{"formula": "C21H21OP", "sg": "R3", "xc": "r²SCAN+rVV10", "n-type DOS effective mass [mₑ]": 2.0, "300 K effective density of conduction-band states NC [cm⁻³]": 6.9e+19, "energy separation to the next conduction band [eV]": 0.14, "valence-band hole effective mass [mₑ]": 6.8, "hole density-of-states effective mass [mₑ]": 11, "valence-band effective DOS at 300 K [cm⁻³]": 9.4e+20}
{"formula": "C10H20MgO12", "sg": "P-1", "xc": "r²SCAN+rVV10", "n-type DOS effective mass [mₑ]": 3.4, "300 K effective density of conduction-band states NC [cm⁻³]": 1.6e+20, "energy separation to the next conduction band [eV]": 0.74, "valence-band hole effective mass [mₑ]": 6.2, "hole density-of-states effective mass [mₑ]": 5.9, "valence-band effective DOS at 300 K [cm⁻³]": 3.6e+20}
{"formula": "K2SbCl5", "sg": "P21/c", "xc": "r²SCAN+rVV10", "n-type DOS effective mass [mₑ]": 3.3, "300 K effective density of conduction-band states NC [cm⁻³]": 1.5e+20, "energy separation to the next conduction band [eV]": 0.05, "valence-band hole effective mass [mₑ]": 5.0, "hole density-of-states effective mass [mₑ]": 7.3, "valence-band effective DOS at 300 K [cm⁻³]": 5e+20}
{"formula": "Tl4TmY3S8", "sg": "R-3m", "xc": "r²SCAN+rVV10", "n-type DOS effective mass [mₑ]": 1.6, "300 K effective density of conduction-band states NC [cm⁻³]": 5.1e+19, "energy separation to the next conduction band [eV]": 0.00, "valence-band hole effective mass [mₑ]": 0.36, "hole density-of-states effective mass [mₑ]": 0.41, "valence-band effective DOS at 300 K [cm⁻³]": 6.6e+18}
{"formula": "Rb2LiAl3H12", "sg": "R-3m", "xc": "DFT-r2SCAN", "n-type DOS effective mass [mₑ]": 0.50, "300 K effective density of conduction-band states NC [cm⁻³]": 8.8e+18, "energy separation to the next conduction band [eV]": 1.27, "valence-band hole effective mass [mₑ]": 0.93, "hole density-of-states effective mass [mₑ]": 1.8, "valence-band effective DOS at 300 K [cm⁻³]": 6.3e+19}
{"formula": "La2Nd2O4Se3", "sg": "Amm2", "xc": "DFT-r2SCAN", "n-type DOS effective mass [mₑ]": 0.67, "300 K effective density of conduction-band states NC [cm⁻³]": 1.4e+19, "energy separation to the next conduction band [eV]": 1.31, "valence-band hole effective mass [mₑ]": 0.46, "hole density-of-states effective mass [mₑ]": 3.5, "valence-band effective DOS at 300 K [cm⁻³]": 1.6e+20}
{"formula": "Ba2In2O5", "sg": "Pmm2", "xc": "DFT-r2SCAN", "n-type DOS effective mass [mₑ]": 0.26, "300 K effective density of conduction-band states NC [cm⁻³]": 3.3e+18, "energy separation to the next conduction band [eV]": 2.02, "valence-band hole effective mass [mₑ]": 0.89, "hole density-of-states effective mass [mₑ]": 1.8, "valence-band effective DOS at 300 K [cm⁻³]": 5.9e+19}
{"formula": "NbSbO5", "sg": "C2/c", "xc": "DFT-r2SCAN", "n-type DOS effective mass [mₑ]": 1.2, "300 K effective density of conduction-band states NC [cm⁻³]": 3.2e+19, "energy separation to the next conduction band [eV]": 0.86, "valence-band hole effective mass [mₑ]": 1.9, "hole density-of-states effective mass [mₑ]": 2.0, "valence-band effective DOS at 300 K [cm⁻³]": 7.3e+19}
{"formula": "NaPb2PuBr8", "sg": "P-1", "xc": "r²SCAN+rVV10", "n-type DOS effective mass [mₑ]": 9.1, "300 K effective density of conduction-band states NC [cm⁻³]": 6.9e+20, "ΔE to next CB (same spin) [eV]": 0.01, "energy distance to the bottom of the conduction band of opposite spin [eV]": 1.56, "hole density-of-states effective mass [mₑ]": 20, "valence-band effective DOS at 300 K [cm⁻³]": 2.2e+21}
{"formula": "C7H15B10N", "sg": "P-1", "xc": "r²SCAN+rVV10", "n-type DOS effective mass [mₑ]": 4.6, "300 K effective density of conduction-band states NC [cm⁻³]": 2.5e+20, "energy separation to the next conduction band [eV]": 0.11, "hole density-of-states effective mass [mₑ]": 19, "valence-band effective DOS at 300 K [cm⁻³]": 2.1e+21, "VB1–VB2 splitting [eV]": 0.17}
{"formula": "Ga2GeO4", "sg": "Ama2", "xc": "DFT-r2SCAN", "n-type DOS effective mass [mₑ]": 2.2, "300 K effective density of conduction-band states NC [cm⁻³]": 8e+19, "energy separation to the next conduction band [eV]": 0.06, "valence-band hole effective mass [mₑ]": 3.1, "hole density-of-states effective mass [mₑ]": 5.5, "valence-band effective DOS at 300 K [cm⁻³]": 3.2e+20}
{"formula": "NiCoGeO4", "sg": "Imma", "xc": "r²SCAN+U", "n-type DOS effective mass [mₑ]": 0.35, "300 K effective density of conduction-band states NC [cm⁻³]": 5.3e+18, "ΔE to next CB (same spin) [eV]": 0.68, "valence-band hole effective mass [mₑ]": 6.9, "hole density-of-states effective mass [mₑ]": 5.3, "valence-band effective DOS at 300 K [cm⁻³]": 3.1e+20}
{"formula": "Ba2CuTaO6", "sg": "Fm-3m", "xc": "DFT-r2SCAN", "n-type DOS effective mass [mₑ]": 8.2, "300 K effective density of conduction-band states NC [cm⁻³]": 5.9e+20, "ΔE to next CB (same spin) [eV]": 0.01, "valence-band hole effective mass [mₑ]": 1.5, "hole density-of-states effective mass [mₑ]": 4.1, "valence-band effective DOS at 300 K [cm⁻³]": 2.1e+20}
{"formula": "Rb2AuPuO6", "sg": "I4/mmm", "xc": "DFT-r2SCAN", "n-type DOS effective mass [mₑ]": 9.2, "300 K effective density of conduction-band states NC [cm⁻³]": 7e+20, "ΔE to next CB (same spin) [eV]": 0.00, "valence-band hole effective mass [mₑ]": 1.2, "hole density-of-states effective mass [mₑ]": 3.4, "valence-band effective DOS at 300 K [cm⁻³]": 1.6e+20}
{"formula": "Rb2Cd2BiAs", "sg": "P4mm", "xc": "r²SCAN+rVV10", "n-type DOS effective mass [mₑ]": 0.37, "300 K effective density of conduction-band states NC [cm⁻³]": 5.5e+18, "energy separation to the next conduction band [eV]": 0.06, "valence-band hole effective mass [mₑ]": 0.34, "hole density-of-states effective mass [mₑ]": 1.6, "valence-band effective DOS at 300 K [cm⁻³]": 5.1e+19}
{"formula": "Ca2HfMoO6", "sg": "P21/c", "xc": "r²SCAN+U", "n-type DOS effective mass [mₑ]": 13, "300 K effective density of conduction-band states NC [cm⁻³]": 1.2e+21, "ΔE to next CB (same spin) [eV]": 0.00, "valence-band hole effective mass [mₑ]": 4.6, "hole density-of-states effective mass [mₑ]": 7.8, "valence-band effective DOS at 300 K [cm⁻³]": 5.4e+20}